First-principles data

Hf4ZrMn5 (space group P4/mmm), no spin by PBEsol (remark: doubtful: the reference from which the result counts may be unsound) → energy relative to the ferromagnetic start 3.55 meV per Mn atom
Mn₂Au₁₀AlIn (space group I4/mmm, no. 139), without spin polarization by AM05 (remark: doubtful: it includes the strain energy of another functional's geometry) → energy relative to the ferromagnetic start 2007 meV per Mn atom
MnBr₃ (space group R3̄, no. 148), without spin polarization by r²SCAN+rVV10 → energy relative to the ferromagnetic start 2279 meV per Mn atom
Mn₃Pd₇ (space group C2/m, no. 12), ferromagnetic (010) sheets with alternating magnetization by LDA (remark: doubtful: it includes the strain energy of another functional's geometry) → energy relative to the ferromagnetic start -104.0 meV per Mn atom